Calculated properties

Mo$_{2}$WTaSe$_{8}$ (space group Imm2) was studied in r2SCAN+D3(BJ), where its cell volume V equals 500.6 Å³ and its number of formula units Z equals 2. Within r2SCAN, PdCo$_{4}$Sc (space group F$\bar{4}$3m) is found to have a cell volume V of 312.5 Å³, a number of formula units Z of 4 and a volume per atom of 13.02 Å³. Ti2ZnAl2Ga (space group P2/m) was studied in r2SCAN, where its cell volume V (6 atoms) equals 92.38 Å³. Within r2SCAN+U, AlMnLiO$_{4}$ (space group Imma) is found to have a cell volume V of 259.8 Å³, a number of formula units Z of 4 and a volume per atom of 9.280 Å³. Within HSE12s, CuYTe$_{2}$ (space group C2/m) is found to have a cell volume V (16 atoms) of 455.4 Å³ and a volume per atom of 28.46 Å³. BiLa$_{6}$Se$_{5}$ (space group C2/m) was studied in PBEsol, where its cell volume V (24 atoms) equals 685.7 Å³. Sn2SSe (space group R-3m) was studied in PET-MAD-S 1.6 (machine-learned potential), where its cell volume V (hexagonal axes) equals 1250 Å³, its number of formula units Z equals 12 and its volume per atom equals 26.05 Å³. Within GFN1-xTB (tight binding), Al$_{8}$GaInP$_{10}$ (space group Pm) is found to have a cell volume V of 442.2 Å³, a number of formula units Z of 1 and a volume per atom of 22.11 Å³. Within MACE-MPA-0 (machine-learned potential), InMnV (space group I4mm) is found to have a cell volume V of 91.35 Å³ and a number of atoms in the cell of 6. Ta$_{2}$W$_{2}$Si$_{3}$Ge (space group Pmm2) was studied in MS2, where its cell volume V (8 atoms) equals 121.5 Å³. B3 AlAs was studied in PET-MAD-S 1.6+D3(BJ) (machine-learned potential), where its cell volume V equals 180.7 Å³, its number of formula units Z equals 4 and its volume per atom equals 22.58 Å³. H$_{2}$AlCoO$_{4}$ (space group Cm) was studied in optPBE-vdW, where its cell volume V equals 132.2 Å³ and its number of atoms in the cell equals 16. Within r2SCAN, K$_{2}$Si$_{2}$O$_{5}$ (space group I4/m) is found to have a cell volume V (Z = 8) of 1206 Å³ and a volume per atom of 16.75 Å³. Within PBEsol, Cu$_{3}$CoNi$_{4}$O$_{8}$ (space group R$\bar{3}$m) is found to have a cell volume V (hexagonal axes, 48 atoms) of 482.6 Å³. Within MACE-MPA-0 (machine-learned potential), NaFeGe2O6 (space group C2/c) (remark: not the ground state) is found to have a cell volume V (Z = 4) of 492.5 Å³. Within PBEsol, Cu3Au-type Ni$_{3}$Pt is found to have a cell volume V of 46.62 Å³ and a number of formula units Z of 1. Cd$_{2}$Eu$_{2}$KSb$_{3}$ (space group Pnma) was studied in r2SCAN+rVV10, where its cell volume V (Z = 4) equals 963.8 Å³. Within PBE, PbSi$_{4}$C$_{5}$ (space group R3m) is found to have a cell volume V (hexagonal axes, 30 atoms) of 357.7 Å³ and a volume per atom of 11.92 Å³. Within PBE, rock-salt TiN (space group Fm-3m) is found to have a cell volume V of 76.83 Å³ and a number of formula units Z of 4. PtMn$_{3}$Nb$_{2}$ (space group P6$_{3}$/mmc) was studied in r2SCAN, where its cell volume V (Z = 2) equals 182.8 Å³. RbTlLi2Cd2Te4 (space group C222) was studied in HSE06, where its cell volume V equals 634.7 Å³ and its number of atoms in the cell equals 20. Zn$_{3}$Sr$_{2}$BaO$_{6}$ (space group C2) was studied in BEEF-vdW, where its cell volume V (24 atoms) equals 397.7 Å³. Within PBEsol, MgHg$_{4}$Se$_{4}$Te (space group Imm2) is found to have a cell volume V of 593.3 Å³ and a number of atoms in the cell of 20. Within PBEsol, Sn$_{2}$GeAl$_{5}$ (space group P3m1) is found to have a cell volume V of 176.8 Å³ and a number of atoms in the cell of 8. Ca$_{4}$N$_{2}$HI (space group R$\bar{3}$m) was studied in PET-OMat-S (machine-learned potential), where its cell volume V (hexagonal axes, 24 atoms) equals 471.2 Å³. Within PBE+D3(BJ), V$_{2}$SSe$_{3}$ (space group P3m1) is found to have a cell volume V of 111.1 Å³ and a number of atoms in the cell of 6. Within HSE12s, NbCrMo$_{2}$N$_{4}$ (space group P$\bar{3}$m1) is found to have a cell volume V (8 atoms) of 77.00 Å³ and a volume per atom of 9.625 Å³. Al$_{4}$ZrTa (space group F$\bar{4}$3m) was studied in SCAN, where its cell volume V equals 393.2 Å³ and its number of atoms in the cell equals 24. Within optB88-vdW, Ru$_{2}$LaB$_{2}$ (space group Fddd) is found to have a cell volume V (Z = 8) of 615.9 Å³. Within r2SCAN, AlNbO4 (space group F-43m) is found to have a cell volume V of 566.4 Å³ and a number of formula units Z of 4. Pb$_{3}$Sr$_{2}$ (space group P4/mbm) was studied in r2SCAN, where its cell volume V equals 349.2 Å³, its number of atoms in the cell equals 10 and its volume per atom equals 34.92 Å³. InSc$_{4}$YN$_{6}$ (space group P4mm) was studied in MACE-MPA-0 (machine-learned potential), where its cell volume V equals 148.9 Å³, its number of atoms in the cell equals 12 and its volume per atom equals 12.41 Å³.